{"formula": "α-Sn", "sg": "Fd-3m", "xc": "GFN1-xTB (tight binding)", "unit cell volume (8 atoms) [Å³]": 275.4}
{"formula": "CuAgIn₂S₄", "sg": "I-4", "xc": "PET-OMAD-S (machine-learned potential)", "cell volume V (16 atoms) [Å³]": 356.3, "volume per atom [Å³]": 22.27}